Within r2SCAN, the (100) surface of tetragonal FeSbO4 in I41md, no. 109 is found to have a surface ionization energy of 7.1 eV.